Simulation summary

crystal & space group & system & theory & result \\
\hline
Cs2GeCl6 & Fm-3m & O on Cl's site & r²SCAN+rVV10 with HSE06 band edges & photoluminescence linewidth at 300 K for recombination of a valence-band hole with the defect in charge state -1 0.57 eV \\
CdZn5S5Se & P3m1 & - & r²SCAN-L & heat of formation -0.87 eV atom⁻¹ \\